DFT (r2SCAN) gives the (10-10) surface of 2H-SiC [P63mc] (ending in SiC over SiC) a lowest empty surface level below the bottom of the conduction band of 0.80 eV and a scalar surface stress ½ Tr f (positive if tensile) of -2.1 N/m.
r²SCAN+rVV10 gives the (10$\bar{1}$0) face of calcium silver antimonide CaAgSb [P6$_3$mc, #186] (AgSb termination above 2 Ca) a lowest empty surface level below the bottom of the conduction band of 0.20 eV and a scalar surface stress ½ Tr f (positive if tensile) of 0.3 N/m.
r²SCAN+U predicts that the (011) surface of NiWO4 [P2/c] (ending in O over Ni) has a lowest empty surface level below the bottom of the conduction band of 0.25 eV and a scalar surface stress ½ Tr f (positive if tensile) of 0.5 N/m.
r²SCAN+U predicts that the (100) surface of BiCrO3 [Pnma] (ending in 2 O over Bi) has a lowest empty surface level below the bottom of the conduction band of 0.57 eV and a scalar surface stress ½ Tr f (positive if tensile) of 1.8 N/m.
r²SCAN+rVV10 gives the (001) face of cesium lead oxide Cs$_4$PbO$_4$ [P2$_1$/c, #14] (2 Cs termination above O) a lowest empty surface level below the bottom of the conduction band of 0.11 eV and a scalar surface stress ½ Tr f (positive if tensile) of 0.5 N/m.
r²SCAN+rVV10 gives Ga$_2$TeSe$_4$(110) [I4/m, #87] (half a layer of Te termination above Se) a lowest empty surface level below the bottom of the conduction band of 0.15 eV and a scalar surface stress ½ Tr f (positive if tensile) of 0.0 N/m.